Calculated properties

monoclinic LiAsI₄ in C2/m by PET-OMAD-S+D3(BJ) (machine-learned potential) => unit cell volume (12 atoms) 354.7 Å³
hexagonal CoPd in P6₃/mmc by MACE-MPA-0 (machine-learned potential) => unit cell volume (Z = 2) 53.76 Å³, volume per atom 13.44 Å³
DL-alanine (C₃H₇NO₂) by r2SCAN+rVV10 => conventional cell volume (Z = 4) 400.4 Å³
In7NAs6 in R3 by r2SCAN meta-GGA => unit cell volume (hexagonal axes, 42 atoms) 1099 Å³